| Compound | Space group | System | Theory | Remark | Result |
|---|---|---|---|---|---|
| wurtzite AlN | P6₃mc, no. 186 | Co on the Al site (Co_{Al}) | r2SCAN, against HSE06's band edges | - | donor ionization energy ΔED from the conduction band edge 4.39 eV; acceptor energy level EA measured from the top of the valence band 2.51 eV; deepest defect level measured from the nearest band edge 2.51 eV |
| FeVMoO₇ | P-1, no. 2 | - | r2SCAN+U | - | square root of the per-axis mean-square displacement (MSD) of Fe at 298 K 0.084 Å; square root of the per-axis mean-square displacement (MSD) of V at 298 K 0.079 Å; square root of the per-axis mean-square displacement (MSD) of Mo at 298 K 0.094 Å; square root of the per-axis mean-square displacement (MSD) of O at 298 K 0.129 Å |
| LiGaH3 | P21/c | - | r2SCAN | - | mean atomic volume 11.7 Å³/atom |
| K3Pb2NpTe6 | C2/m | - | r2SCAN+rVV10 | - | bulk modulus K 28 GPa |
| KTl2PrI6 | R3 | - | HSE06 | 4f levels left out | calculated direct gap Eg^dir 3.73 eV; calculated Eg^SOC 3.49 eV; calculated minimum direct band gap with spin-orbit coupling 3.55 eV |
| Rb₂UBr₆ | Fm-3m, no. 225 | - | r2SCAN+U | - | magnitude of the spin contribution to the uranium magnetic moment in the presence of SOC 1.84 Bohr magnetons; net spin magnetisation including spin-orbit coupling 1.90 μB per formula unit |
| Al₃As₂Sb | Pm, no. 6 | neutral interstitial H atom (Hᵢ), simulation box of 48 atoms | MS-PBEl | - | calculated widest DOS gap near the Fermi level EF 1.272 eV; calculated E_gap (HOMO-LUMO) 0.000 eV |
| HfTa2Nb3 | P4/mmm | - | r2SCAN | - | bare intraband plasma frequency ħω_p 6.54 eV; lowest principal unscreened plasma frequency 4.83 eV; lowest-energy plasmon 13.47 eV; −ε1/ε2 at 633 nm 0.60; solar absorptance of an opaque sample 31 %; visible transmittance T_vis at a film thickness of 10 nm 35 % |